Calculated properties

Compound & Space group & Case & Theory & Remark & Result \\
\hline
TlBe2F5 & C2/c & electrons & HSE06 + spin-orbit coupling & - & maximum PF/τ at 300 K 4.0 ×10¹⁰ W/(m K² s); maximum PF/τ at 600 K 10 ×10¹⁰ W/(m K² s) \\
TlDyTe2 & R-3m & holes & HSE06 & - & maximum PF/τ at 300 K 1.9 ×10¹⁰ W/(m K² s); maximum PF/τ at 600 K 5.1 ×10¹⁰ W/(m K² s); maximum PF/τ at 900 K 9.4 ×10¹⁰ W/(m K² s) \\
ordered Hf0.75Zr0.25O2 & P1 & electrons & HSE06 + spin-orbit coupling & - & maximum PF/τ at 300 K 12 ×10¹⁰ W/(m K² s); maximum PF/τ at 600 K 28 ×10¹⁰ W/(m K² s); maximum PF/τ at 900 K 39 ×10¹⁰ W/(m K² s) \\
Y4N2Se2S & C2/m & holes & HSE06 + spin-orbit coupling & - & maximum PF/τ at 300 K 7.0 ×10¹⁰ W/(m K² s); maximum PF/τ at 600 K 21 ×10¹⁰ W/(m K² s); maximum PF/τ at 900 K 38 ×10¹⁰ W/(m K² s) \\
La2GaN3 & C2/c & holes & HSE06 + spin-orbit coupling & - & maximum PF/τ at 300 K 11 ×10¹⁰ W/(m K² s); maximum PF/τ at 600 K 25 ×10¹⁰ W/(m K² s); maximum PF/τ at 900 K 31 ×10¹⁰ W/(m K² s) \\
silicon monotelluride & Cmc21 & electrons & HSE06 + spin-orbit coupling & - & maximum PF/τ at 300 K 6.7 ×10¹⁰ W/(m K² s); maximum PF/τ at 600 K 19 ×10¹⁰ W/(m K² s); maximum PF/τ at 900 K 40 ×10¹⁰ W/(m K² s) \\
MgZn2O3 & Imm2 & holes & r2SCAN + spin-orbit coupling & - & maximum PF/τ at 300 K 17 ×10¹⁰ W/(m K² s); maximum PF/τ at 600 K 45 ×10¹⁰ W/(m K² s); maximum PF/τ at 900 K 68 ×10¹⁰ W/(m K² s) \\
CIPS (copper indium thiophosphate) & - & holes & HSE06 + spin-orbit coupling & - & maximum PF/τ at 300 K 29 ×10¹⁰ W/(m K² s); maximum PF/τ at 600 K 48 ×10¹⁰ W/(m K² s); maximum PF/τ at 900 K 53 ×10¹⁰ W/(m K² s) \\
lithium peroxide & Immm & electrons & HSE06 + spin-orbit coupling & - & peak relaxation-time-normalized power factor at 300 K with S at least 100 μV K⁻¹ in absolute value 20 ×10¹⁰ W/(m K² s) \\
Ba2OsH6 & Fm-3m & electrons & HSE06 + spin-orbit coupling & - & maximum PF/τ at 300 K 36 ×10¹⁰ W/(m K² s); maximum PF/τ at 600 K 60 ×10¹⁰ W/(m K² s); maximum PF/τ at 900 K 79 ×10¹⁰ W/(m K² s) \\
A-type yttrium(III) oxide & - & holes & HSE06 + spin-orbit coupling & - & maximum PF/τ at 300 K 13 ×10¹⁰ W/(m K² s); maximum PF/τ at 600 K 38 ×10¹⁰ W/(m K² s); maximum PF/τ at 900 K 60 ×10¹⁰ W/(m K² s) \\
Au2O3 & Fdd2 & electrons & r2SCAN + spin-orbit coupling & The undoped crystal's own electrons and holes change the coefficient by 10 μV/K or more up to 10¹⁸ per cm³ at 900 K, and the second set's often at heavier doping and lower temperature too. Those values hang on the gap, and on giving electrons and holes the same relaxation time. r2SCAN usually makes a gap too narrow. HSE06 gives these bands a gap of 2.47 eV & maximum PF/τ at 300 K 11 ×10¹⁰ W/(m K² s); maximum PF/τ at 600 K 29 ×10¹⁰ W/(m K² s); maximum PF/τ at 900 K 39 ×10¹⁰ W/(m K² s) \\
Mg2TiTa2N6 & C2/m & electrons & r2SCAN + spin-orbit coupling & The undoped crystal's own electrons and holes change the coefficient by 10 μV/K or more up to 10¹⁸ per cm³ at 900 K, and the second set's often at heavier doping and lower temperature too. Those values hang on the gap, and on giving electrons and holes the same relaxation time. r2SCAN usually makes a gap too narrow. HSE06 gives these bands a gap of 1.65 eV & maximum PF/τ at 300 K 11 ×10¹⁰ W/(m K² s); maximum PF/τ at 600 K 34 ×10¹⁰ W/(m K² s); maximum PF/τ at 900 K 58 ×10¹⁰ W/(m K² s) \\
K4GeO4 & P-1 & electrons & r2SCAN + spin-orbit coupling & - & maximum PF/τ at 300 K 2.8 ×10¹⁰ W/(m K² s); maximum PF/τ at 600 K 7.8 ×10¹⁰ W/(m K² s); maximum PF/τ at 900 K 14 ×10¹⁰ W/(m K² s) \\
NaLi3(NH2)4 & I-4 & holes & r2SCAN + spin-orbit coupling & The holes are so heavy that they may hop rather than move in bands, which the calculation assumes & maximum PF/τ at 300 K 27 ×10¹⁰ W/(m K² s); maximum PF/τ at 600 K 37 ×10¹⁰ W/(m K² s); maximum PF/τ at 900 K 37 ×10¹⁰ W/(m K² s) \\
GaSbS3 & Pnma & electrons & r2SCAN + spin-orbit coupling & - & maximum PF/τ at 300 K 3.5 ×10¹⁰ W/(m K² s); maximum PF/τ at 900 K 19 ×10¹⁰ W/(m K² s) \\